Simulation summary

We ran HSEsol on Ca7Ag16CuSe16 (Cm) and found that its volume of the conventional unit cell (80 atoms) is 1786 Å³.
When Mg2TaSe3 (P-3m1) is calculated with DFT-r2SCAN, the volume of the conventional unit cell (Z = 1) is 115.7 Å³.
When wurtzite GeC (P6_3mc) is calculated with DFT-PBE, the volume of the conventional unit cell is 49.13 Å³ and the number of atoms in the cell is 4.
We ran PBE+D3 on MnSn2 (I4/mcm) and found that its volume of the conventional unit cell is 229.1 Å³, its number of atoms in the cell is 12 and its volume per atom is 19.09 Å³.
When β-Li3N (P63/mmc) is calculated with PET-OMat-S+D3(BJ) (machine-learned potential), the volume of the conventional unit cell is 63.54 Å³ and the number of formula units Z is 2.
When GaAl5P6 (Cm) is calculated with DFT-PBEsol, the volume of the conventional unit cell (24 atoms) is 489.9 Å³ and the volume per atom is 20.41 Å³.
When Li2Cu7S6 (P3m1) is calculated with DFT-r2SCAN, the volume of the conventional unit cell is 231.8 Å³ and the number of formula units Z is 1.
When VWNi6 (P4/mmm) is calculated with DFT-r2SCAN, the volume of the conventional unit cell (Z = 1) is 89.84 Å³ and the volume per atom is 11.23 Å³.
We ran PBE+U on Ba2YFe3O8 (P4/mmm) and found that its volume of the conventional unit cell is 186.9 Å³ and its number of formula units Z is 1.
When MgInF3 (Pm-3m) is calculated with r2SCAN+rVV10, the volume of the conventional unit cell is 66.60 Å³ and the number of atoms in the cell is 5.
When MgTaPt2 (P4/mmm) is calculated with MS-PBEl, the volume of the conventional unit cell (4 atoms) is 62.86 Å³.
We ran DFT-PBEsol on Ga2AlF6 (C2/m) and found that its volume of the conventional unit cell (18 atoms) is 226.1 Å³.
When Ta2Se5 (Cmmm) is calculated with DFT-PBEsol, the volume of the conventional unit cell (14 atoms) is 386.2 Å³.
When MnAu3 (P6_3/mmc) is calculated with DFT-PBEsol (remark: not the ground state), the volume of the conventional unit cell is 131.0 Å³ and the number of formula units Z is 2.
When K2ZrTaO6 (Fm-3m) is calculated with MACE-MPA-0 (machine-learned potential), the volume of the conventional unit cell (40 atoms) is 566.6 Å³.
When SrCu2SnSb2 (P-3m1) is calculated with DFT-PBEsol, the volume of the conventional unit cell (Z = 1) is 143.4 Å³ and the volume per atom is 23.90 Å³.
We ran rSCAN on Sr3GeO5 (P-43m) and found that its volume of the conventional unit cell (Z = 1) is 149.7 Å³ and its volume per atom is 16.63 Å³.
We ran PET-OMAD-S (machine-learned potential) on Ti2WPd3Ge3 (Amm2) and found that its volume of the conventional unit cell (18 atoms) is 272.0 Å³.
We ran DFT-r2SCAN on CaY2BeO5 (P2_1/c) and found that its volume of the conventional unit cell is 407.9 Å³ and its number of atoms in the cell is 36.
We ran DFT-PBEsol on TlBi2 (P6/mmm) and found that its volume of the conventional unit cell (Z = 1) is 91.75 Å³.
We ran GFN1-xTB (tight binding) on Ti3CN2 (P-3m1) and found that its volume of the conventional unit cell (Z = 1) is 56.48 Å³.
We ran r2SCAN+U on CrSbO5 (C2/c) and found that its volume of the conventional unit cell (Z = 4) is 387.2 Å³.
When BaSrCaMoO6 (F-43m) is calculated with DFT-r2SCAN, the volume of the conventional unit cell (40 atoms) is 579.3 Å³.
When K2PtSb2 (Cmcm) is calculated with DFT-PBE, the volume of the conventional unit cell is 675.0 Å³, the number of formula units Z is 4 and the volume per atom is 33.75 Å³.